Formula  Space group  System  experiment  Functional  Remark  Result
SrMg3Al  P21/m  -  -  r²SCAN  -  second-order elastic constant C44 36.1 GPa; second-order elastic constant C55 15.9 GPa; second-order elastic constant C66 26.7 GPa; second-order elastic constant C15 3.4 GPa; second-order elastic constant C25 -1.7 GPa; second-order elastic constant C35 -3.4 GPa
Mg2Ir2In  Immm  -  -  r²SCAN  -  electric field gradient (EFG) V_zz at magnesium nuclei -1.51 ×10²¹ V/m²; EFG asymmetry (Mg) 0.55; magnitude of e²qQ/h at the Mg site 7.25 MHz; position of the highest-frequency peak in the magnesium NQR spectrum 2.07 MHz; electric field gradient (EFG) V_zz at indium nuclei 31.6 ×10²¹ V/m²; EFG asymmetry (In) 0.68
Y2Pd5Ga  I4mm  -  -  r²SCAN  -  colour parameter L* 79; redness (a*) 0.00; CIELAB yellow-blue coordinate b* 1; C*_ab 1
Ca3GaN3  P21/c  -  -  r2SCAN shifted to the HSE06 gap  -  refractive index extrapolated to infinite wavelength 2.31; optical dielectric constant 5.32; refractive index at a wavelength of 589 nm 2.42; optical birefringence (λ → ∞) 0.020; birefringence at 589 nm 0.032; Abbe number 15
YFe2O4  C2/m  -  YFe2O4 (R-3m): Curie-Weiss temperature = -400 K (single crystal, oxygen-deficient, non-stoichiometric, magnetic susceptibility)  r²SCAN  -  Curie–Weiss temperature 39 K
Sc2TaCo3  Cmmm  -  -  r²SCAN  -  volume scaling exponent of the magnetic moment 1.48; bulk modulus B 136 GPa
CaIn2SnO6  R3  neutral H_i, cell size N_atoms = 30  -  HSE06  -  calculated maximum gap around the Fermi energy 2.680 eV; calculated occupied-unoccupied gap 0.000 eV
Cs2P2Se6  Immm  -  -  r2SCAN+rVV10  -  mean on-site interatomic force constant (IFC) for Cs 30 N/m; mean on-site interatomic force constant (IFC) for P 286 N/m; mean on-site interatomic force constant (IFC) for Se 115 N/m
Ba2Cu2Cd2S5  C2/m  -  -  r2SCAN shifted to the HSE06 gap  -  n(589 nm) nearly ⊥ bc 2.51; refractive index at 589 nm at 6° to the c axis 2.62; b-axis refractive index at 589 nm 2.70
elpasolite K2NaCuF6  -  -  -  r²SCAN  -  cell volume per atom 13.7 Å3/atom
LaMgGa2Al  I-4m2  -  -  HSE06  -  lowest zone-centre optic mode frequency (negative when imaginary) 78.77 cm^-1
Ta2FeB2  P4/mbm  -  -  r²SCAN  -  largest local moment 2.19 μB; saturation magnetisation μ_0M_s 0.00 T; absolute DOS spin polarization at E_F 0.00 %; E(lowest non-FM order) − E(FM) -52 meV per magnetic atom
BaAsN  C2/m  -  -  r2SCAN+rVV10  -  ħω_p (intraband, unscreened) 3.25 eV; lowest principal unscreened plasma frequency 1.14 eV; lowest volume plasmon energy E_p 8.97 eV; localized surface plasmon resonance quality factor −ε_1/ε_2 at 633 nm 0.03; α_s (opaque sample) 60 %; visible light transmittance of a 10 nm film 65 %
TaRu2  Pnma  -  -  r²SCAN  -  N(E_F) with SOC 0.62 per eV per atom; cohesive energy including spin-orbit coupling 6.89 eV atom⁻¹
Bi5Ir2O12  C2/m  -  -  r²SCAN  has imaginary modes; without LO-TO splitting  highest phonon wavenumber at q = 0 (without LO–TO splitting) 623 cm^-1
Mg4Ni3Sn8  P-4m2  -  -  r²SCAN  -  reflectance at 450 nm 65 %; reflectance at 550 nm 68 %; reflectance at 633 nm 69 %; reflectance at 650 nm 69 %
Os(0001) on AlF3(10−10) (rhombohedral trifluoride structure)  -  -  -  r2SCAN+rVV10  -  separation between the metal and substrate slabs 2.56 Å
ZrTa2S6  P-31m  start: r²SCAN  -  G0W0@r2SCAN  -  τ_e at 2 eV (G₀W₀) 1.8 fs; electron IMFP at 2 eV (G0W0) 0.5 nm; hot-hole lifetime at 2 eV (G0W0) 8.4 fs; hot-hole inelastic mean free path λ_h at 2 eV from one-shot GW 3.3 nm; electron IMFP at 5 eV (G0W0) 0.7 nm
orthorhombic κ-gallium(III) oxide  -  electrons in the conduction band  -  HSE06 with spin–orbit coupling  -  thermopower S with 1e+18 carriers/cm³ at 900 K -468 μV/K; thermopower S with 1e+19 carriers/cm³ at 900 K -274 μV/K; thermopower S with 1e+20 carriers/cm³ at 900 K -107 μV/K
Al4P3As  I-42m  ε_[001] = -1.2%, uniaxial  -  r²SCAN  -  lowest zone-centre optic mode frequency (negative when imaginary) 136.4 cm^-1; average κ_L at 300 K 51.03 W/(m·K); κ_ph(300 K) perpendicular to the c axis 52.66 W/(m·K); κ_ph ∥ c at 300 K 47.78 W/(m·K); directionally averaged lattice thermal conductivity at 300 K without isotope scattering 51.03 W/(m·K)
NaCuZrS3  Cmcm  -  -  r²SCAN  -  second-order elastic constant C11 142 GPa; second-order elastic constant C12 18.8 GPa; second-order elastic constant C13 20.3 GPa; second-order elastic constant C22 57.1 GPa; second-order elastic constant C23 18.2 GPa; second-order elastic constant C33 152 GPa
AmVSiO5  P-1  -  -  r2SCAN+U  -  first-neighbor distance r(Si–O) 1.63 Å; first-neighbor distance r(V–O) 1.87 Å; first-neighbor distance r(Am–O) 2.24 Å
KOs(PO4)2  R-3  -  -  r²SCAN  -  ΔH_f -2.00 eV atom⁻¹
NiAs-type platinum monobismuthide (0001)  -  Bi-terminated, with Pt beneath and, on the other side, Pt-terminated, with Bi beneath  -  r²SCAN  -  average surface energy 1.12 J m-2; mean tensile surface stress averaged over in-plane directions 1.8 N/m
Mg5SeTe4  I-4m2  ε_biax = -3% in the (001) plane  -  SCAN  -  strain energy per atom 7.683 meV per atom; average in-plane normal stress (+ tensile, − compressive) -1.320 GPa
eta-carbide W6Fe6C  -  -  -  r²SCAN  -  volume scaling exponent of the magnetic moment 1.28; bulk modulus B 263 GPa
NaAlP2S6  Fdd2  electrons in the conduction band  -  HSE06 with spin–orbit coupling  -  thermopower S with 1e+18 carriers/cm³ at 900 K -651 μV/K; thermopower S with 1e+19 carriers/cm³ at 900 K -453 μV/K; thermopower S with 1e+20 carriers/cm³ at 900 K -257 μV/K; thermopower S with 1e+21 carriers/cm³ at 900 K -75 μV/K
Ba2CuMgSb2F14  P-1  -  -  r2SCAN shifted to the HSE06 gap  -  refractive index extrapolated to infinite wavelength 1.56; optical dielectric constant 2.44; refractive index at a wavelength of 589 nm 1.58; optical birefringence (λ → ∞) 0.026; birefringence at 589 nm 0.027; Abbe number 60
(HNO3)(XeF2)  Pnma  gap: HSE06  -  the Bethe-Salpeter equation (on r2SCAN's bands, from HSE06's gap)  -  E_opt (lowest bright exciton, band gap from HSE06) 3.35 eV
ScCoP  Pnma  -  -  r²SCAN  -  site-resolved magnetic moment (Sc) -0.06 μB; site-resolved magnetic moment (Co) 0.99 μB; site-resolved magnetic moment (P) 0.05 μB
Ti2NiPt  Pmmn  -  -  r²SCAN  -  Ti 3d contribution to N(E_F) in states per eV per Ti atom 0.48; Ni 3d contribution to N(E_F) in states per eV per Ni atom 0.20; Pt 5d contribution to N(E_F) in states per eV per Pt atom 0.12
Y4ScRu5  P4/mmm  -  -  r²SCAN  -  modulus of elasticity in shear 49.5 GPa; elastic modulus (E) 131 GPa; Poisson's ratio σ 0.32; density 7.98 g cm⁻³; bulk modulus B 123 GPa; A^U 0.60